Simulation summary

compound  symmetry  case  theory  result
monoclinic KB21H18  C2  -  r2SCAN  dE_g/dP -68.3 meV/GPa; theoretical volume deformation potential of the band gap aV 0.63 eV; theoretical dE_g^dir/d ln V 0.58 eV; bulk modulus B 9.3 GPa
tetragonal Co2Pt3  I4/mmm  (110) facet, 5.7 Å slab  PBEsol  specific surface energy 2.6 J/m2
Ca2In  Pnma  -  r2SCAN  λep 0.32; percentage of the electron-phonon coupling constant λ from the three lowest branches 29 %; critical temperature for superconductivity 0.00 K; Tc^aniso 0.00 K; γ (with electron-phonon mass enhancement) 5.4 mJ/(K² mol of formula units); sum of the spin-up and spin-down DOS at the Fermi energy 0.57 per eV per atom
V3PdPt4  Pmmm  -  r2SCAN + SOC  magnetocrystalline anisotropy coefficient 1.87 MJ/m³; magnetocrystalline energy 0.45 meV per magnetic atom